{"formula": "In2Al2N3P", "sg": "P3m1", "case": "neutral Al vacancy (site 1 of 2), 32-atom cell, from the pure elements", "xc": "OFR2", "remark": "doubtful: it includes the strain energy of another functional's geometry", "formation energy [eV]": 4.5}
{"formula": "intermetallic Pd6AgAu", "sg": "C2/m", "xc": "r2SCAN", "theoretical E_g [eV]": 0.0}
{"formula": "AlAs0.125Sb0.875/GaSb heterostructure grown on InAs(001)", "xc": "HSE06+SOC", "CBM of the second layer relative to the first layer [eV]": -0.364, "VBM of the first layer relative to the second layer [eV]": -0.522, "theoretical band gap E_g of the first layer [eV]": 1.497, "theoretical band gap E_g of the second layer [eV]": 0.610}
{"formula": "intermetallic Ta5NbMo4", "sg": "P4/mmm", "xc": "r2SCAN", "abs. cross section per particle volume (small sphere in water, 400–700 nm) [μm²/μm³]": 13, "abs. cross section per particle volume (small sphere in water, 700–1350 nm) [μm²/μm³]": 4.4}
{"formula": "Cu2ZnGeTe3S", "sg": "Cm", "xc": "HSE06+SOC", "σ/τ at zero doping and T = 300 K [×10¹⁸ per Ω m s]": 0.00034, "σ/τ at zero doping and T = 600 K [×10¹⁸ per Ω m s]": 0.049, "σ/τ at zero doping and T = 900 K [×10¹⁸ per Ω m s]": 0.36}
{"formula": "barium silicide Ba2Si", "sg": "Pnma", "case": "(101) face, outermost layer BaSi, subsurface Ba, from the bulk band edges", "xc": "HSE06", "VBM depth below vacuum [eV]": 2.3}
{"formula": "Ac2PH2Br", "sg": "P-3m1", "xc": "r2SCAN", "hydrogen 1s band centre (filled states only, valence band top at zero) [eV]": -2.22, "n(Br 4p) per atom summed over filled states": 5.3, "bromine 4p band centre (filled states only, valence band top at zero) [eV]": -4.10}
{"formula": "W2V2Si3Ge", "sg": "Pm", "case": "on the lattice of W2Ti2Si3Ge", "xc": "PBEsol", "theoretical E_g [eV]": 0.0}
{"formula": "Lu2GeO5", "sg": "Pnma", "case": "at 300 K", "xc": "r2SCAN", "upper cut-off frequency enclosing 50% of the integrated spectral thermal conductivity κ(ω) [cm-1]": 48, "upper cut-off frequency enclosing 90% of the integrated spectral thermal conductivity κ(ω) [cm-1]": 123}
{"formula": "NaNdSeS", "sg": "R3m", "xc": "r²SCAN+rVV10 shifted to the HSE06 gap", "long-wavelength refractive index": 2.33, "high-frequency dielectric constant ε_∞": 5.42, "n(589 nm)": 2.48, "birefringence Δn at long wavelengths": 0.130, "Δn at 589 nm": 0.170, "constringence": 11}
{"formula": "intermetallic Ba3SrMg8", "sg": "R3m", "xc": "r2SCAN", "bulk resistivity times mean free path along the axis where the product is largest [×10⁻¹⁶ Ω m²]": 22.2}
{"formula": "lanthanum silver bismuth sulfide LaAg2BiS4", "sg": "P2/m", "case": "hole carriers", "xc": "r²SCAN+SOC", "remark": "The undoped crystal's own electrons and holes change the coefficient by 10 μV/K or more up to 10¹⁹ per cm³ at 900 K, and the second set's often at heavier doping and lower temperature too. Those values hang on the gap, and on giving electrons and holes the same relaxation time. r2SCAN usually makes a gap too narrow. HSE06 gives these bands a gap of 1.05 eV", "Seebeck coefficient (1e+18 cm⁻³ doping, 900 K) [μV K⁻¹]": 242, "Seebeck coefficient (1e+19 cm⁻³ doping, 900 K) [μV K⁻¹]": 490, "Seebeck coefficient (1e+20 cm⁻³ doping, 900 K) [μV K⁻¹]": 315, "Seebeck coefficient (1e+21 cm⁻³ doping, 900 K) [μV K⁻¹]": 136}
{"formula": "CrGeO4", "sg": "Cmmm", "xc": "r²SCAN+U", "magnetization [T]": 0.41, "spin polarization at E_F [%]": 100}
{"formula": "Ti2O(PO4)2", "sg": "P-1", "case": "S-on-O substitution, site 2i at 0.13 0.78 0.98", "xc": "r²SCAN with HSE06 band edges", "no-phonon line energy for electron trapping by the defect in charge state +1 [eV]": 3.03, "lattice relaxation energy for electron capture by the +1 charge state [eV]": 1.04, "mean phonon energy of the q → q − 1 electron-capture transition with q = +1 [meV]": 76, "lower bound on the Huang–Rhys factor S for electron capture in charge state +1": 13.8, "luminescence peak if a centre of charge +1 captures an electron radiatively [eV]": 1.99}
{"formula": "L12 Fe3Ge", "xc": "r2SCAN", "density [g cm⁻³]": 8.11, "decomposition energy (negative if stable) [meV atom⁻¹]": -17, "cohesive energy [eV per atom]": 4.54, "electronic density of states at the Fermi level N(E_F) [per eV per atom]": 0.35}
{"formula": "MoOF", "sg": "P3m1", "xc": "r²SCAN+U+rVV10", "Pugh's ratio B/G": 1.57, "v_l [km/s]": 4.81, "shear sound velocity [km/s]": 2.82, "mean sound speed [km/s]": 3.13, "θ_Debye [K]": 399, "minimum lattice contribution to the thermal conductivity [W/(m·K)]": 1.1}
{"formula": "Zr2CSb", "sg": "R-3m", "xc": "r2SCAN", "DOS at E_F with SOC [per eV per atom]": 0.51}
{"formula": "ZnWO3F2", "sg": "Cmcm", "case": "antisite O on the F sublattice", "xc": "HSE06", "(+/0) thermodynamic transition level above the valence band edge [eV]": 0.51, "(+/0) thermodynamic transition level below the conduction band edge [eV]": 4.53, "(0/-) thermodynamic transition level above the valence band edge [eV]": 1.92, "(0/-) thermodynamic transition level below the conduction band edge [eV]": 3.12}
{"formula": "KCd4SbP2", "sg": "R-3m", "xc": "HSE06", "theoretical E_g [eV]": 0.4}
{"formula": "intermetallic ScZrTi", "sg": "P-3m1", "xc": "r2SCAN", "ε″ (interband, 3 eV)": 14, "ε″ (interband, 5 eV)": 5.3}
{"formula": "nickel thorium fluoride NiThF6", "sg": "Fm-3m", "xc": "r²SCAN+U shifted to the HSE06 gap", "long-wavelength refractive index": 1.43, "high-frequency dielectric constant ε_∞": 2.05, "n(589 nm)": 1.44, "constringence": 72, "photon energy hν at the 1 per micron onset of direct absorption [eV]": 6.99, "theoretical onset–gap separation (E_onset − E_gap) [eV]": 0.33}
{"formula": "a-Zr0.45Ti0.27Ta0.21Lu0.07O2.07", "xc": "r²SCAN+rVV10", "remark": "a learned potential made the glass", "harmonic heat capacity at 100 K [J/g·K]": 0.162, "harmonic heat capacity at 150 K [J/g·K]": 0.253, "harmonic heat capacity at 200 K [J/g·K]": 0.324, "harmonic heat capacity at 250 K [J/g·K]": 0.377, "harmonic heat capacity at 300 K [J/g·K]": 0.416, "harmonic heat capacity at 400 K [J/g·K]": 0.466}
{"formula": "Rb2NaPBr6", "sg": "Fm-3m", "xc": "r²SCAN+SOC", "spin-orbit-induced spin splitting in the valence band [meV]": 0.00, "spin-splitting coefficient α_VB [eV Å]": 0.00, "spin splitting of the conduction band [meV]": 0.00, "CB spin-splitting coefficient α [eV Å]": 0.00}
{"formula": "barium vanadium oxide Ba2V3O9", "sg": "P21", "xc": "Boltzmann equation in r²SCAN+U", "mean phonon Γ/ω at 600 K (r2SCAN+U BTE) [%]": 11.76}